DFT results

r²SCAN with HSE06's shift gives a-(SiO2)0.602(MgO)0.261(Y2O3)0.108(B2O3)0.028 (remark: a learned potential made the glass) a computed band gap energy by the Tauc method of 6.397 eV and an index of refraction at 633 nm of 1.657.
r²SCAN with HSE06's shift predicts that a-(B2O3)0.4(Al2O3)0.2(ZnO)0.4 (remark: a learned potential made the glass) has a computed band gap energy by the Tauc method of 5.267 eV and an index of refraction at 633 nm of 1.621.
r²SCAN with HSE06's shift predicts that a-Ge7Sb24Se69 (at.%) (remark: a learned potential made the glass; this method failed a lab check: Tauc gap, between like materials) has a computed band gap energy by the Tauc method of 1.285 eV.
r²SCAN with HSE06's shift predicts that a-(SiO2)0.83(ZnO)0.17 (remark: a learned potential made the glass) has a computed band gap energy by the Tauc method of 5.384 eV and an index of refraction at 633 nm of 1.502.
r²SCAN with HSE06's shift gives a-As27Te18Se47S8 (at.%) (remark: a learned potential made the glass; this method failed a lab check: Tauc gap, between like materials) a computed band gap energy by the Tauc method of 1.213 eV.
r²SCAN with HSE06's shift gives a-(Al2O3)0.22(MgO)0.354(HfO2)0.305(TiO2)0.122 (remark: a learned potential made the glass) a computed band gap energy by the Tauc method of 4.501 eV and an index of refraction at 633 nm of 1.881.
r²SCAN with HSE06's shift predicts that a-(Al2O3)0.389(SiO2)0.472(GeO2)0.139 (remark: a learned potential made the glass) has a computed band gap energy by the Tauc method of 5.378 eV and an index of refraction at 633 nm of 1.602.
r²SCAN with HSE06's shift predicts that amorphous Ge42As27Se31 (remark: a learned potential made the glass; this method failed a lab check: Tauc gap, between like materials) has a computed band gap energy by the Tauc method of 0.708 eV.
r²SCAN with HSE06's shift predicts that amorphous Hf51Ga27Zr15Ta7 oxide (remark: a learned potential made the glass) has a computed band gap energy by the Tauc method of 5.06 eV and an index of refraction at 633 nm of 2.044.
r²SCAN with HSE06's shift gives a-(SiO2)0.61(ZrO2)0.21(GeO2)0.18 (remark: a learned potential made the glass) a computed band gap energy by the Tauc method of 6.115 eV and an index of refraction at 633 nm of 1.637.
r²SCAN with HSE06's shift predicts that amorphous As20Sb11Te69 (remark: a learned potential made the glass; this method failed a lab check: Tauc gap, between like materials) has a computed band gap energy by the Tauc method of 0.589 eV.
r²SCAN with HSE06's shift gives a-Al0.75Si0.25O1.24N0.25 (remark: a learned potential made the glass) a computed band gap energy by the Tauc method of 5.159 eV and an index of refraction at 633 nm of 1.718.
r²SCAN with HSE06's shift gives a-(Ga2O3)0.333(SnO2)0.667 (remark: a learned potential made the glass) a computed band gap energy by the Tauc method of 2.586 eV and an index of refraction at 633 nm of 2.005.
r²SCAN with HSE06's shift gives a-(B2O3)0.299(SiO2)0.403(ZrO2)0.299 (remark: a learned potential made the glass) a computed band gap energy by the Tauc method of 5.812 eV and an index of refraction at 633 nm of 1.646.
r²SCAN with HSE06's shift predicts that a-(Al2O3)0.464(SiO2)0.4(P2O5)0.136 (remark: a learned potential made the glass) has a computed band gap energy by the Tauc method of 6.356 eV and an index of refraction at 633 nm of 1.552.
r²SCAN with HSE06's shift predicts that a-SiO0.9N0.73 (remark: a learned potential made the glass) has a computed band gap energy by the Tauc method of 4.97 eV and an index of refraction at 633 nm of 1.708.